DFT results

Compound	Symmetry	Theory	Result
NiCr₂O₇	C2, #5	r2SCAN+U	unit-cell volume 264.6 Å³; number of atoms in the cell 20
Ag₈Hg₈CoSb₇Se₁₆	P1, #1	r2SCAN+rVV10	cell volume V (40 atoms) 993.2 Å³
K₄ZnCSe	R3m, #160	DFT (LDA)	cell volume V (hexagonal axes, Z = 3) 596.1 Å³
CaNiGeSi₂	I4mm, #107	HISS	unit cell volume (10 atoms) 163.4 Å³
CsKF₂	P4/mmm, #123	PET-MAD-S 1.6 (machine-learned potential)	unit cell volume 94.62 Å³; number of formula units Z 1; volume per atom 23.65 Å³
Li2PtO3	C2/m	hybrid DFT (HSE06)	cell volume 221.6 Å³; number of formula units Z 4
Li2MgCdAs2	P-4m2	hybrid DFT (HSE06)	volume of the conventional unit cell (6 atoms) 120.3 Å³
RbCdSb	P6₃/mmc, #194	r2SCAN+rVV10	unit-cell volume 218.0 Å³; number of atoms in the cell 6
FeNiB₂	Pmc2₁, #26	DFT-PBE	unit cell volume 63.20 Å³; number of atoms in the cell 8; volume per atom 7.900 Å³
MnZn₂O₃	Cm, #8	DFT-PBEsol	unit-cell volume 145.0 Å³; number of formula units Z 2; volume per atom 12.08 Å³
TiCoSi	Pnma, #62	SevenNet-l3i5 (machine-learned potential)	conventional cell volume 155.4 Å³; number of atoms in the cell 12
MgAg₂SnS₄	I4̄2m, #121	SevenNet-l3i5 (machine-learned potential)	volume of the unit cell 393.1 Å³; number of formula units Z 2